At the r2SCAN+rVV10 level, a chemically disordered alloy of As0.5Bi1.5S3 (Pnma) shows a mixing enthalpy of 0.6 meV/atom, a regular-solution coefficient of the mixing energy of 0.008 eV per shared site, a density of 6.02 g/cm3 and a relative excess volume V^E/V_Vegard of 1.5 %.
According to r²SCAN, a random alloy of BaSn0.2Zr0.8(PO4)2 (C2/m) has a mixing enthalpy of 0.8 meV/atom, a regular-solution coefficient of the mixing energy of 0.062 eV per shared site, a density of 3.95 g/cm3 and a relative excess volume V^E/V_Vegard of -0.1 %.
At the r²SCAN level, a chemically disordered alloy of Cu2Hg0.5Mn0.5SiSe4 (Pmn21) shows a mixing enthalpy of 1.2 meV/atom, a regular-solution coefficient of the mixing energy of 0.039 eV per shared site, a net magnetic spin moment μ_spin of 0.00 μ_B/atom, a density of 5.62 g/cm3 and a relative excess volume V^E/V_Vegard of 0.0 %.
According to r²SCAN, a chemically disordered alloy of AgAl0.5Ga0.5O2 (R-3m) has a mixing enthalpy of 4.7 meV/atom, a regular-solution coefficient of the mixing energy of 0.075 eV per shared site, a density of 6.80 g/cm3 and a relative excess volume V^E/V_Vegard of 0.0 %.
According to r2SCAN+rVV10, a chemically disordered alloy of CdTe0.625S0.375 (P63mc) has a mixing enthalpy of 26.1 meV/atom, a regular-solution coefficient of the mixing energy of 0.223 eV per shared site, a density of 5.53 g/cm3 and a relative excess volume V^E/V_Vegard of -0.5 %.
At the r²SCAN level, a random alloy of CaCu1.5Au0.5Si2 (I4/mmm) shows a mixing enthalpy of -0.1 meV/atom, a regular-solution coefficient of the mixing energy of -0.002 eV per shared site, a density of 5.75 g/cm3 and a relative excess volume V^E/V_Vegard of 0.2 %.
At the r²SCAN level, a chemically disordered alloy of Zr0.875Hf0.125SiO4 (I41/amd) shows a mixing enthalpy of 0.1 meV/atom, a regular-solution coefficient of the mixing energy of 0.004 eV per shared site, a density of 4.92 g/cm3 and a relative excess volume V^E/V_Vegard of 0.0 %.
At the r²SCAN level, a chemically disordered alloy of ZnSi0.75Ge0.25As2 (I-42d) shows a mixing enthalpy of 0.8 meV/atom, a regular-solution coefficient of the mixing energy of 0.017 eV per shared site, a density of 4.86 g/cm3 and a relative excess volume V^E/V_Vegard of 0.0 %.
According to r2SCAN+rVV10, a random alloy of CdGeAs1.5P0.5 (I-42d) has a mixing enthalpy of 3.2 meV/atom, a regular-solution coefficient of the mixing energy of 0.034 eV per shared site, a density of 5.37 g/cm3 and a relative excess volume V^E/V_Vegard of -0.1 %.
According to r²SCAN, a chemically disordered alloy of LaGa0.625Cu0.375O3 (R-3c) (remark: The cell didn't keep the structure that is given, since the atoms of one kind of site moved 0.19 Å together, so its values are those of a distorted form) has a mixing enthalpy of 15.3 meV/atom, a regular-solution coefficient of the mixing energy of 0.327 eV per shared site, a net magnetic spin moment μ_spin of 0.00 μ_B/atom, a density of 7.19 g/cm3 and a relative excess volume V^E/V_Vegard of 0.6 %.
According to r2SCAN+rVV10, a chemically disordered alloy of CuAlS0.5Te1.5 (I-42d) has a mixing enthalpy of 41.0 meV/atom, a regular-solution coefficient of the mixing energy of 0.438 eV per shared site, a density of 5.02 g/cm3 and a relative excess volume V^E/V_Vegard of 0.1 %.
According to r²SCAN, a chemically disordered alloy of Ca0.5Mg0.5CN2 (R-3m) has a mixing enthalpy of 21.0 meV/atom, a regular-solution coefficient of the mixing energy of 0.335 eV per shared site, a density of 2.39 g/cm3 and a relative excess volume V^E/V_Vegard of -0.3 %.
According to r2SCAN+rVV10, a chemically disordered alloy of Cu2Cd0.2Zn0.8GeTe4 (I-42m) has a mixing enthalpy of 0.6 meV/atom, a regular-solution coefficient of the mixing energy of 0.030 eV per shared site, a density of 6.02 g/cm3 and a relative excess volume V^E/V_Vegard of 0.0 %.
At the r²SCAN level, a random alloy of Zn0.978Ca0.022Se (F-43m) shows a mixing enthalpy of 6.9 meV/atom, a regular-solution coefficient of the mixing energy of 0.632 eV per shared site, a density of 5.20 g/cm3 and a relative excess volume V^E/V_Vegard of -0.1 %.
At the r²SCAN level, a chemically disordered alloy of Ti0.767Hf0.233N (Fm-3m) shows a mixing enthalpy of 17.7 meV/atom, a regular-solution coefficient of the mixing energy of 0.198 eV per shared site, a density of 7.63 g/cm3 and a relative excess volume V^E/V_Vegard of 1.1 %.
At the r2SCAN+rVV10 level, a chemically disordered alloy of SnTe0.625S0.375 (Pnma) shows a mixing enthalpy of 24.1 meV/atom, a regular-solution coefficient of the mixing energy of 0.206 eV per shared site, a density of 5.89 g/cm3 and a relative excess volume V^E/V_Vegard of 1.6 %.